vdW-DF3-opt2 gives Cl4PSZr4 in P-3m1 a volume of the conventional unit cell of 211.0 Å³ and a number of atoms in the cell of 10.

r²SCAN+rVV10 gives CuGaGeS4 in I-4 a volume of the conventional unit cell (Z = 2) of 280.8 Å³.

r²SCAN+rVV10 predicts that the potassium chromium bromide KCrBr3 in Pnma has a volume of the conventional unit cell (Z = 4) of 550.0 Å³.

PET-MAD-S 1.6 (machine-learned potential) gives Al2AsInP2 in P3m1 a volume of the conventional unit cell (Z = 1) of 138.0 Å³.

DFT-PBE predicts that F3Fe2O4P in Ima2 has a volume of the conventional unit cell of 660.0 Å³ and a number of formula units Z of 4.

DFT-PBE gives the titanium tantalum vanadium carbide TiTaVC2 in R3m a volume of the conventional unit cell (hexagonal axes) of 175.5 Å³, a number of formula units Z of 3 and a volume per atom of 11.70 Å³.

DFT (r2SCAN) predicts that the cadmium indium aluminum telluride CdInAlTe4 in Pc has a volume of the conventional unit cell (14 atoms) of 489.4 Å³ and a volume per atom of 34.96 Å³.

DFT (r2SCAN) predicts that BiCY3 in Cmmm has a volume of the conventional unit cell of 486.4 Å³ and a number of atoms in the cell of 20.